DFT results

trigonal CrVTiN3 [P3m1] was studied in PBEsol (remark: not the ground state), where its cell volume (Z = 1) equals 52.27 Å³.

Within MS-PBEl, orthorhombic Mg3TaNb2Pt6 [Cmmm] is found to have a volume of the conventional unit cell of 377.3 Å³ and a number of formula units Z of 2.

Within r2SCAN, trigonal RbK2Br3 [P-3m1] is found to have a unit cell volume (6 atoms) of 227.0 Å³.

Within RPBE+D3, cubic CsAu [Pm-3m] is found to have a volume of the conventional unit cell of 92.88 Å³ and a number of atoms in the cell of 2.

Within r²SCAN+rVV10, Ca10Sb2Te7 [I-4m2] is found to have a unit cell volume of 1231 Å³ and a number of formula units Z of 2.

Within MACE-MPA-0 (machine-learned potential), orthorhombic TaW [Cmmm] is found to have a conventional cell volume of 67.95 Å³, a number of atoms in the cell of 4 and a volume per atom of 16.99 Å³.

Within LDA, tetragonal Pt5Au [P4/mmm] is found to have a unit cell volume of 90.83 Å³ and a number of formula units Z of 1.

tetragonal LiH2PO4 [P4_2cm] was studied in r²SCAN+D4, where its unit cell volume (16 atoms) equals 154.7 Å³.

Within PBE, antifluorite Li6CoO4 is found to have a volume of the conventional unit cell (22 atoms) of 200.1 Å³.

tetragonal CsLiTe [P4/nmm] was studied in PET-OMAD-S (machine-learned potential), where its cell volume equals 202.6 Å³ and its number of atoms in the cell equals 6.

tetragonal Zr3Ir2Cu [P4/mmm] was studied in PBEsol, where its unit cell volume equals 103.2 Å³ and its number of formula units Z equals 1.

tetragonal Sc3TiAl2O9 [P4/mmm] was studied in SevenNet-l3i5 (machine-learned potential), where its volume of the conventional unit cell equals 156.0 Å³, its number of formula units Z equals 1 and its volume per atom equals 10.40 Å³.

monoclinic RbAuSeS2 [C2/c] was studied in HSE06, where its conventional cell volume equals 635.1 Å³, its number of formula units Z equals 4 and its volume per atom equals 31.76 Å³.

Within r2SCAN, orthorhombic MoRh2 [Pnma] is found to have a unit cell volume of 170.4 Å³ and a number of atoms in the cell of 12.

orthorhombic Y3C4I2 [Cmc2_1] was studied in rev-vdW-DF2, where its cell volume V equals 740.5 Å³, its number of atoms in the cell equals 36 and its volume per atom equals 20.57 Å³.

Within vdW-DF, hexagonal SrHgAs [P-6m2] is found to have a volume of the unit cell (Z = 1) of 88.22 Å³.

W2CrMoO12 [Imm2] was studied in PBE (remark: doubtful: it relaxed to a cell whose proportions differ from the given one's by over 8%), where its unit cell volume (32 atoms) equals 470.2 Å³.

Within r²SCAN+rVV10, hexagonal HgTlSb [P6_3/mmc] is found to have a volume of the unit cell of 182.5 Å³, a number of formula units Z of 2 and a volume per atom of 30.41 Å³.

CdHfNbC [P2/m] was studied in OFR2, where its volume of the conventional unit cell (Z = 2) equals 130.1 Å³ and its volume per atom equals 16.27 Å³.

monoclinic Cs3Cu5O4 [C2/m] was studied in r2SCAN, where its unit cell volume (Z = 2) equals 604.6 Å³.

Within HISS, tetragonal ScAuAg [I4mm] is found to have a unit cell volume (Z = 2) of 111.0 Å³.

Within PET-OMat-S (machine-learned potential), PdSe2 [Pa-3] is found to have a cell volume V (Z = 4) of 247.8 Å³.

hexagonal La2Co2I [P6_3/mmc] was studied in r²SCAN+rVV10, where its volume of the conventional unit cell (10 atoms) equals 259.9 Å³.

Within PBEsol, GaAl3SbAs3 [R3m] is found to have a conventional cell volume (hexagonal axes, 24 atoms) of 581.3 Å³.